Computed values

CaMg6NiO8 [P4/mmm] | r2SCAN+U | E_f: -2.8 eV/atom
TaVRh [P4mm] | DFT (r2SCAN) | E_f: -0.4 eV/atom
Zr2ON2 [C2] | DFT (r2SCAN) | E_f: -2.3 eV/atom
LuAuSi [P63mc] | hybrid DFT (HSE06) | E_f: -0.8 eV/atom
CaAg2SiSe3S [P1] | hybrid DFT (HSE06) | E_f: -0.8 eV/atom
BaV2TeO8 [P21/c] | DFT (r2SCAN) | E_f: -2.4 eV/atom
MgZrSe2 [P63/mmc] | hybrid DFT (HSE06) (remark: doubtful: it includes the strain energy of another functional's geometry) | E_f: -1.4 eV/atom
WMo15 [Cmmm] | DFT (r2SCAN) | E_f: 0.0 eV/atom
Zr10Ga6N [P-31m] | DFT (r2SCAN) | E_f: -0.8 eV/atom
CrZrTaC3 [Imm2] | DFT-PBEsol | E_f: -0.4 eV/atom
NbPtB [Cmcm] | DFT (r2SCAN) | E_f: -0.8 eV/atom
Ga4SnS7 [Pc] | DFT-PBEsol | E_f: -0.7 eV/atom
YAuSnSeS2 [Cmcm] | r2SCAN+rVV10 | E_f: -1.1 eV/atom
TaOBrCl2 [C2/m] | r2SCAN+rVV10 | E_f: -1.9 eV/atom
Sr2ClF3 [P-3m1] | DFT (r2SCAN) | E_f: -3.9 eV/atom
Cd3InGa2Sb3S3 [Cm] | DFT-PBEsol | E_f: -0.3 eV/atom
Zr7Sn [Fm-3m] | DFT (r2SCAN) | E_f: -0.1 eV/atom
SrLa2SnO6 [R-3] | r2SCAN+rVV10 | E_f: -3.1 eV/atom
Cs4MnAs2S8 [P-1] | hybrid DFT (HSE06) | E_f: -0.9 eV/atom
BaPbSn2Te4 [P2/m] | r2SCAN+rVV10 | E_f: -0.7 eV/atom
Ti5V2O13 [P-1] | r2SCAN+U | E_f: -3.1 eV/atom
C13H10N2O8 [P-1] | r2SCAN+rVV10 | E_f: -0.5 eV/atom
FeRuAl2 [P4/mmm] | DFT (r2SCAN) | E_f: -0.5 eV/atom
Ra3SrS4 [Cmmm] | r2SCAN+rVV10 | E_f: -2.3 eV/atom
Cd0.378Ge0.622Te [R3m], random alloy | r2SCAN+rVV10 | E_f: -0.2 eV/atom
Cu8Ge [I4/mmm] | mBEEF (remark: doubtful: it includes the strain energy of another functional's geometry) | E_f: 0.0 eV/atom
Sc4PdAg3 [P4/mmm] | DFT (r2SCAN) | E_f: -0.4 eV/atom
HgCd4Se5 [P3m1] | r2SCAN+rVV10 | E_f: -0.6 eV/atom
Hf2NbSe6 [C2/m] | DFT (LDA) (remark: doubtful: it includes the strain energy of another functional's geometry) | E_f: -1.2 eV/atom
zircon-type cerium orthovanadate | r2SCANh | E_f: -3.3 eV/atom
GeSe [I4/m] | r2SCAN+rVV10 | E_f: -0.1 eV/atom; vs experiment: GeSe (Pnma): formation enthalpy = -50.3 kJ/mol, or -0.261 eV/atom (298.15 K, fluorine combustion calorimetry)
Gd4Fe4O11 [P1] | r2SCAN+U | E_f: -2.7 eV/atom